First-principles data

Formula & Symmetry & Case & Theory & Result \\
\hline
Ti3Si4C7 & R3m & +2% biaxial strain in the (10-10) plane, other dimensions held & DFT-PBEsol & lowest optical phonon at the zone centre (negative if imaginary) 47.34 cm⁻¹ \\
Hf6CoIr5 & P2/m & - & DFT-r2SCAN & states at Fermi level with spin-orbit coupling 0.52 per eV per atom; cohesive energy with spin-orbit coupling 6.95 eV/atom \\
Pb4Fe3O8Cl & P4/mmm & - & DFT-HSE06 & electronic permittivity 6.01; refractive index 2.45; birefringence 0.051; reflectance below the gap 0.177; electronic polarisability 35.3 Å³ per formula unit \\
tetragonal CaAg$_2$O$_4$ & #88 & - & DFT-r2SCAN & mean phonon frequency (Ag) 205 cm-1; mean phonon frequency (Ca) 195 cm-1; mean phonon frequency (O) 429 cm-1 \\
Ga5Al2 & P4/mbm & - & DFT-r2SCAN & absorption of a small sphere in water (400 to 700 nm) 2.9 μm²/μm³; absorption of a small sphere in water (700 to 1350 nm) 0.67 μm²/μm³ \\
hexagonal Hf$_6$AuSb$_2$ & #189 & 121Sb Mössbauer resonance & DFT-r2SCAN & isomer shift against InSb (Sb) 2.46 mm/s; quadrupole coupling (Sb) -0.53 mm/s; field gradient Vzz (Sb) 1.22 ×10²¹ V/m²; field gradient's asymmetry (Sb) 0.00 \\
Tb3NiSi2 & Pnma & - & DFT-r2SCAN & states at the Fermi level per eV per atom of its element (Tb 5d) 0.49; states at the Fermi level per eV per atom of its element (Ni 3d) 0.28; states at the Fermi level per eV per atom of its element (Si 3p) 0.18 \\
orthorhombic Li$_{11}$Sr$_3$ & #71 & - & r2SCAN+rVV10 & volume 29.1 Å³/atom \\